Calculated properties

- calcium scandium hafnium oxide (Ca2ScHfO6) (space group #14): r²SCAN magnitude of the Sc quadrupole coupling constant 5.25 MHz, highest ν_NQR(Sc) 1.02 MHz, Hf-site Vzz 5.85 ×10²¹ V/m², quadrupole asymmetry parameter for hafnium 0.49, magnitude of the Hf quadrupole coupling constant 477 MHz, highest ν_NQR(Hf) 99.7 MHz
- Ta2GaAl intermetallic (space group #63): r²SCAN magnitude of the Ga quadrupole coupling constant 26.5 MHz, highest ν_NQR(Ga) 14.3 MHz, Al-site Vzz 0.69 ×10²¹ V/m², quadrupole asymmetry parameter for aluminum 0.58, magnitude of the Al quadrupole coupling constant 2.46 MHz, highest ν_NQR(Al) 0.696 MHz